Computed values

Calculations on YCu$_{4}$Mn$_{3}$O$_{12}$ (space group Im-3) with r2SCAN yield a crystallographic density D$_{x}$ of 5.99 g/cm³, an E$_{hull}$ (compound itself excluded from the hull) of 174 meV/atom and a cohesive energy per atom of 4.72 eV atom⁻¹.
With r2SCAN, of the electrons alone, at long wavelengths, we obtain for Pb$_{2}$GeF$_{8}$ (space group C2/m) a RI of 1.635 and a Δn of 0.046.
Calculations on TiNbCN (space group I4$_{1}$md) with r2SCAN yield a minimum optical phonon frequency ω$_{min}$ at the Γ point (imaginary modes negative) of 193.3 cm⁻¹, a basal-plane resistivity due to electron-phonon scattering at room temperature of 18.31 μΩ·cm, a c-axis ρ$_{e}$-ph at room temperature of 63.89 μΩ·cm, a total EPC strength λ of 0.749 and an electronic MFP λ$_{e}$ (T = 300 K) of 3.822 nm.
Calculations on FeB-type YCu (space group Pnma) with phonons alone in r2SCAN, at 300 K yield an electronic mean free path ℓ at room temperature calculated with r²SCAN of 5.1 nm.